Simulation summary

1. Cu2MnFeS4 (No. 1): r2SCAN calculated density 4.11 g/cm³, energy above the lowest-energy combination of other phases 19 meV per atom, E_coh 4.04 eV/atom, electronic density of states at the Fermi level N(EF) 0.53 per eV per atom
2. antifluorite rubidium telluride (No. 225): PBEsol incompressibility 13 GPa
3. InBPSb (No. 160), (0001) biaxial strain, ε = -1.5%: PBEsol stiffness matrix element C33 196.1 GPa, stiffness matrix element C44 36.79 GPa, strain energy 5.559 meV per atom, average in-plane stress (tensile positive) -2.685 GPa, isotropic Poisson ratio (VRH) 0.263, polycrystalline longitudinal sound velocity 5.195 km s⁻¹
4. NaAu2Sb (No. 225): r2SCAN formation energy -0.18 eV/atom